Calculated properties

Pb₆Y₂Li in Fm3̄m
functional: DFT-r2SCAN
unit cell volume: 995.8 Å³
number of formula units Z: 4
volume per atom: 27.66 Å³

Ti₂ZrHfO₈ in Imm2
functional: MACE-MPA-0 (machine-learned potential)
unit cell volume: 284.0 Å³
number of formula units Z: 2

Fe2CoNi in R3m
functional: DFT-PBEsol
unit cell volume (hexagonal axes): 129.8 Å³
number of atoms in the cell: 12

MoLiO₂ in Pmmn
functional: r2SCAN+U
unit cell volume (8 atoms): 81.84 Å³